Simulation summary

crystal, space group, theory, remark, result
TlAlPAs, Pmm2, BLYP, -, conventional cell volume 110.9 Å³; number of formula units Z 1; volume per atom 27.72 Å³
HfOsSi, P-62m, PET-OMat-S (machine-learned potential), -, conventional cell volume (9 atoms) 142.2 Å³; volume per atom 15.80 Å³
Bi2S2BrI, Pmm2, rVV10, doubtful: it relaxed to a cell whose proportions differ from the given one's by over 8%, conventional cell volume 199.4 Å³; number of formula units Z 1
CrZr24W7N48, Cm, r2SCAN meta-GGA, -, conventional cell volume 1990 Å³; number of formula units Z 2; volume per atom 12.44 Å³
c-Na3SbS4, -, r2SCAN+D4, -, conventional cell volume (16 atoms) 361.6 Å³; volume per atom 22.60 Å³
rorisite (CaFCl), P4/nmm, DFT-LDA, -, conventional cell volume 95.38 Å³; number of atoms in the cell 6
Pd6Ga6AlCd2, R-3, optPBE-vdW, -, conventional cell volume (hexagonal axes) 806.0 Å³; number of atoms in the cell 45
MgRh2Zn6, C2/m, r2SCAN meta-GGA, -, conventional cell volume 251.6 Å³; number of atoms in the cell 18
B20 OsSi, -, "PET-OMat (a learned potential that was trained on PBE), at its own relaxed structure and not DFT's", -, conventional cell volume 110.2 Å³; number of atoms in the cell 8
Zn4GaSn, Pmmm, DFT (PBEsol), -, conventional cell volume (Z = 1) 101.8 Å³
CuNbF6, Fm-3m, r2SCAN meta-GGA, -, conventional cell volume 534.6 Å³; number of atoms in the cell 32
As2Se2IBr, Pm, DFT-LDA, -, conventional cell volume 161.2 Å³; number of formula units Z 1
MnCu5In2, P4/mmm, r2SCAN meta-GGA, -, conventional cell volume (8 atoms) 114.3 Å³; volume per atom 14.29 Å³
BePbSn2Te4, P2/m, DFT (PBEsol), -, conventional cell volume (8 atoms) 228.6 Å³
HfTiSi2O8, I-4, SevenNet-0 (machine-learned potential), -, conventional cell volume 227.1 Å³; number of atoms in the cell 24
Cu3Ga, Fm-3m, DFT (PBEsol), -, conventional cell volume 191.7 Å³; number of atoms in the cell 16; volume per atom 11.98 Å³